Calculated properties

SbSiTe3 (space group R-3, no. 148)
functional: r2SCAN
r2SCAN-calculated ε_inf: 15.54

Li2V4O11 (space group C2/m, no. 12)
functional: r2SCAN
r2SCAN-calculated ε_inf: 5.19

Li2TaNbO6 (space group R3, no. 146)
functional: r2SCAN
r2SCAN-calculated ε_inf: 4.79

β-sodium gallate
functional: r2SCAN
r2SCAN-calculated ε_inf: 2.90

Cs2S3 (space group Cmc21)
functional: r2SCAN
r2SCAN-calculated ε_inf: 3.70

cesium tellurate (space group Pnma, no. 62)
functional: r2SCAN
r2SCAN-calculated ε_inf: 2.74

CaZrGeO5 (space group P-1, no. 2)
functional: r2SCAN
r2SCAN-calculated ε_inf: 3.65

BiAlWO6 (space group P31c, no. 159)
functional: r2SCAN
r2SCAN-calculated ε_inf: 5.07

BeP2 (space group C2/c)
functional: r2SCAN
r2SCAN-calculated ε_inf: 9.05

Sb4Se3S3 (space group P21/m)
functional: r2SCAN
r2SCAN-calculated ε_inf: 12.35

alpha-bismuth stannate (space group Cc, no. 9)
functional: r2SCAN
r2SCAN-calculated ε_inf: 4.96